* Ba2Rh9Cd2In6 (R-3m): r²SCAN density 9.46 g/cm^3, crystal binding energy relative to isolated atoms 4.07 eV atom⁻¹, DOS at the Fermi level 0.51 per eV per atom
* rhombohedral Si₄C(112̄0) surface (R3m), t_film = 5.2 Å: LDA work function 4.8 eV
* triclinic La₄CuMn₃O₁₂ (P1̄): PBE+U density 6.57 g/cm^3, DOS at the Fermi level 0.13 per eV per atom
* alpha-Ga, -0.5% strain applied along the [100] axis: GGA-PBEsol (remark: doubtful: the k-mesh, or the interpolation on it, may be too coarse) lattice constant a 4.505 Å, b 7.583 Å, c 4.463 Å [observed: Ga (A11, Cmce): a = 4.52 Å (293 K, on the paper's own axes)]
* W7Ta (P-4m2): GFN1-xTB (tight binding) lowest zone-centre optic mode frequency (negative when imaginary) 28.32 cm^-1
* ThOs2P2 (I4/mmm): r²SCAN magnetic moment per atom 0.0 μB per atom
* monoclinic RaSrI₄ (P2₁): the Bethe-Salpeter equation (on r2SCAN's bands) lowest singlet exciton binding energy from the Bethe–Salpeter equation 0.552 eV
* tetragonal SrRh₂Si₂ (I4/mmm): r²SCAN magnetic moment per atom 0.0 μB per atom
* orthorhombic La₂BeO₄ (Pnma): r²SCAN ion-clamped dielectric constant (r²SCAN) 3.86
* monoclinic Ni₄O₅ (C2/m): PBE+U (remark: the magnetic order is undecided) magnetic moment per atom 0.0 μB per atom
* monoclinic CaNBr (C2/m): r2SCAN+rVV10 calculated Eg 0.6 eV
* cubic Ac₂NiMnO₆ (Fm3̄m): r2SCAN+U density 9.10 g/cm^3, ΔE vs. competing phases -47 meV per atom